orthorhombic Pb$_{2}$Tm$_{5}$Ge$_{2}$ (Cmce) by r2SCAN with the coupling to phonons => linear specific heat coefficient at the r2SCAN level 10.17 mJ/(mol K²)
Heusler SnPd$_{2}$Dy by r2SCAN with the coupling to phonons => linear specific heat coefficient at the r2SCAN level 10.96 mJ/(mol K²)
TiAl2 (Cmmm) by r2SCAN with the coupling to phonons => linear specific heat coefficient at the r2SCAN level 2.95 mJ/(mol K²)
rhombohedral TiHf$_{4}$C$_{5}$ (R$\bar{3}$m) by r2SCAN with the coupling to phonons => linear specific heat coefficient at the r2SCAN level 3.50 mJ/(mol K²)
orthorhombic Sc$_{2}$SbO (Pmmn) by r2SCAN with the coupling to phonons => linear specific heat coefficient at the r2SCAN level 5.16 mJ/(mol K²)
TaB2 (R-3m) by r2SCAN with the coupling to phonons => linear specific heat coefficient at the r2SCAN level 1.88 mJ/(mol K²)
orthorhombic PtMo$_{5}$Ta$_{6}$ (Immm) by r2SCAN with the coupling to phonons => linear specific heat coefficient at the r2SCAN level 15.74 mJ/(mol K²)
orthorhombic Pd$_{2}$GeAs (Pmn2$_{1}$) by r2SCAN with the coupling to phonons => linear specific heat coefficient at the r2SCAN level 5.88 mJ/(mol K²)
cubic Zn$_{2}$AuAg (Fm$\bar{3}$m) by r2SCAN with the coupling to phonons => linear specific heat coefficient at the r2SCAN level 3.15 mJ/(mol K²)